Simulation summary

| Compound | Symmetry | Method | Heat of formation [eV/atom] |
|---|---|---|---|
| Sr$_2$Rh$_4$PtSn$_3$ intermetallic | P$\bar{4}$m2, #115 | r2SCAN | -0.61 |
| NaBa2SbO | P4/mmm | r2SCAN | -1.75 |
| Ca$_2$Au$_3$Ga intermetallic | Pmm2, #25 | r2SCAN | -0.75 |
| CeGeI$_2$La | P3m1, #156 | r²SCAN+rVV10 | -1.43 |